DFT results

According to r2SCAN+rVV10, Si0.45N0.55 glass (mass density 2.443 g cm⁻³) (remark: a learned potential made the glass) has a Young's modulus of 175.610 GPa, a mean bond length of 1.787 Å, a formation energy of -0.912 eV/atom and a pressure of -7.234 GPa.
At the rev-vdW-DF2 level, a (100)-oriented tetragonal Cd2Hg2ZnS5 surface [#119] (8.1 Å thick layer) (remark: doubtful: it includes the strain energy of another functional's geometry) shows a surface energy of 0.4 J/m².
At the DFT-r2SCAN level, Ga on Si's site next to interstitial C in diamond cubic Si [Fd-3m] shows a binding energy (positive if they attract) (Ga_Si(-1) + C_i(+1) → Ga_Si–C_i(0)) of 0.79 eV and a binding energy (positive if they attract) (Ga_Si(-1) + C_i(0) → Ga_Si–C_i(-1)) of 0.36 eV.
At the DFT-HSE06 level, Cs2MgSnCl6 [Fm-3m] shows a formation energy of -1.8 eV per atom.
According to r2SCAN+SOC, orthorhombic Cs2LiInSb2 [#72] has a r2SCAN gap with the coupling of 0.63 eV.
At the DFT-HSE06 level, P on O's site in amorphous ZrO2 (remark: this method missed its lab check; a learned potential made the glass; only 2 of 6 sites gave a value) shows a standard deviation over sites of the vertical level above valence band (charge +1 to 0) of 0.19 eV.
According to rev-vdW-DF2, monoclinic SO3 [#14] (under uniaxial strain of -2% in the [001] direction) has a hole mass (harmonic mean over directions) of 3.240 m_e, an energy relative to the unstrained cell of 0.852 meV/atom and a uniaxial stress, positive in tension of -0.521 GPa.
At the DFT-PBEsol level, AgBi2S3Cl [P21/m] shows a calculated smallest direct gap of 1.157 eV.
According to DFT-r2SCAN, orthorhombic BaRh5P2 [#71] has a volume of 16 Å³ per atom.
According to r2SCAN shifted to the HSE06 gap, Na3LiF4 [Cmmm] has a refractive index at long wavelengths of 1.34, an electronic permittivity of 1.79, a refractive index at 589 nm of 1.34, a birefringence at long wavelengths of 0.000, a birefringence at 589 nm of 0.000 and a Abbe number of 110.
At the PET-OMat-S (machine-learned potential) level, triclinic InGa3SbAs3 [#1] shows an elastic Debye temperature of 268.8 K.
According to DFT-r2SCAN, monoclinic RbKAuBi [#11] (remark: doubtful) has a mean electronic relative permittivity of 7.608 and a long-wavelength refractive index (mean over directions) of 2.758.
According to PBEsol+DMFT, CoAg4Cu3 [P3m1] has a largest lasting moment of a d shell in the paramagnet of 1.642 μB and a largest instantaneous moment of a d shell of 1.853 μB.
According to r2SCAN+SOC, electrons in CdH10C8O12 [P-1] has a highest power factor over relaxation time (300 K) of 10 ×10¹⁰ W/(m K² s), a highest power factor over relaxation time (600 K) of 14 ×10¹⁰ W/(m K² s) and a highest power factor over relaxation time (900 K) of 14 ×10¹⁰ W/(m K² s).
According to DFT-HSE06, SrMgCd2Zn2 [P-3m1] has a lowest optical phonon at the zone centre (negative if imaginary) of 54.64 cm⁻¹.
According to DFT-r2SCAN, cubic MgRu2Si [#225] has a colour CIELAB (L*) of 61, a colour CIELAB (a*) of 17, a colour CIELAB (b*) of -13 and a colour CIELAB (C*) of 21.
According to DFT-r2SCAN, Ag7TaS6 [Pc] has a hydrostatic bulk modulus of 33.7 GPa.
According to r2SCAN+rVV10, Nd3AlS6 [Cmc21] (remark: 4f levels left out) has an energy above hull of 16 meV/atom and a density of 4.40 g/cm³.
At the DFT-r2SCAN level, orthorhombic La2Au3Zn2 [#63] shows a calculated band gap of 0.0 eV.
According to a dielectric-dependent hybrid+SOC, β-AlGaO3/β-Ga2O3 on β-Ga2O3(−201) (remark: this method failed a lab check: barrier for holes) has a hole barrier from the first layer into the second of -0.154 eV.
According to DFT-r2SCAN, tetragonal MgPd14Al [#123] has a mean Bader basin volume (Mg) of 5.2 Å³, a mean Bader basin volume (Pd) of 16.1 Å³ and a mean Bader basin volume (Al) of 6.9 Å³.
According to r2SCAN+rVV10, monoclinic Rb2LaPaSe4 [#10] has an electrons per atom (filled shells, Pa 5f) of 1.9, a band centre from the Fermi level (filled shells, Pa 5f) of -0.81 eV, an electrons per atom (filled shells, Se 4p) of 4.7 and a band centre from the Fermi level (filled shells, Se 4p) of -3.74 eV.
At the r2SCAN+rVV10 level, tetragonal LaYCu2Bi4 [#99] shows a states at Fermi level with spin-orbit coupling of 0.29 per eV per atom.
At the DFT-r2SCAN level, glassy Co67B33 (remark: a learned potential made the glass) shows a density of 7.944 g/cm³, a mean coordination of 11.78, a mean bond length of 2.325 Å and a formation energy of -0.010 eV/atom.